Calculated properties

PBEsol+DMFT run on VW (#65) finished: electronic specific-heat coefficient γ = 5.288 mJ/(mol K²)